Computed values

formula; symmetry; method; total spin moment [μB/formula unit]
NbNaO₂; R3m; HSE06; 0.00